Calculated properties

At the DFT-PBEsol level, Au5Si in Amm2 shows a formation energy of 0.06 eV per atom.